Simulation summary

- La2Te4O11 (C2/c), at 600 K: r2SCAN meta-GGA size of cubic forces relative to harmonic forces in per cent for classical thermal motion 23, four-phonon share of heat-carrying phonon scattering in per cent 24, Wigner coherence term as a percentage of total κL 53
- Hf3O3N2 (Cm), calculated at 300 K: r2SCAN meta-GGA size of cubic forces relative to harmonic forces in per cent for classical thermal motion 12, four-phonon share of heat-carrying phonon scattering in per cent 5, Wigner coherence term as a percentage of total κL 2
- Mg3Ni3MnO8 (R-3m), calculated at 300 K: r2SCAN+U size of cubic forces relative to harmonic forces in per cent for classical thermal motion 15, four-phonon share of heat-carrying phonon scattering in per cent 3, Wigner coherence term as a percentage of total κL 4
- BiNi2ScO6 (R3), at 300 K: r2SCAN+U size of cubic forces relative to harmonic forces in per cent for classical thermal motion 16, four-phonon share of heat-carrying phonon scattering in per cent 3, Wigner coherence term as a percentage of total κL 2
- Na3RuO4 (C2/m), calculated at 600 K: r2SCAN meta-GGA size of cubic forces relative to harmonic forces in per cent for classical thermal motion 26, four-phonon share of heat-carrying phonon scattering in per cent 26, Wigner coherence term as a percentage of total κL 49
- MgCo2S4 (magnesium cobalt sulfide) (Fd-3m), calculated at 600 K: r2SCAN meta-GGA size of cubic forces relative to harmonic forces in per cent for classical thermal motion 20, four-phonon share of heat-carrying phonon scattering in per cent 8, Wigner coherence term as a percentage of total κL 4
- LaAlTe3 (C2/m), calculated at 300 K: r2SCAN+rVV10 size of cubic forces relative to harmonic forces in per cent for classical thermal motion 18, four-phonon share of heat-carrying phonon scattering in per cent 6, Wigner coherence term as a percentage of total κL 8
- Mg8Mn3O11 (R-3m), at 600 K: r2SCAN+U size of cubic forces relative to harmonic forces in per cent for classical thermal motion 19, four-phonon share of heat-carrying phonon scattering in per cent 17